Simulation summary

montroydite (HgO) [Pnma] / r2SCAN+D4 / ε(0) 10; vs expt.: static permittivity = 12.6 (298 K, red form, at 100 kHz)
TlMg2 [P-62m] / r²SCAN / total magnetic moment per atom 0.0 μB/atom
C [Fd-3m], at 15 GPa / GGA-PBEsol / calculated direct gap Eg,dir 5.655 eV; vs expt.: C (diamond, Fd-3m) at ambient pressure: smallest direct gap = 7.3 eV (Γ25'v to Γ15c)
alpha-Zr [P63/mmc] / GGA-PBEsol / resistivity–mean free path product in the basal plane 14.79 10⁻¹⁶ Ω m² / ρλ figure of merit for c-axis transport 9.371 10⁻¹⁶ Ω m²